At the r2SCAN meta-GGA level, trigonal VW<sub>2</sub>Si<sub>3</sub>C<sub>6</sub> (P3m1, No. 156) shows a unit cell volume (12 atoms) of 136.5 Å³. At the DFT-LDA level, 2H-gallium(III) arsenide shows a unit cell volume of 89.50 Å³ and a number of atoms in the cell of 4. At the DFT (PBEsol) level, cubic HfPdAgAl (F-43m, No. 216) shows a cell volume V of 266.2 Å³, a number of formula units Z of 4 and a volume per atom of 16.64 Å³. According to r2SCAN meta-GGA, tetragonal Na<sub>4</sub>PdPtH<sub>4</sub> (P4/mmm, No. 123) has a volume of the conventional unit cell (Z = 1) of 141.6 Å³.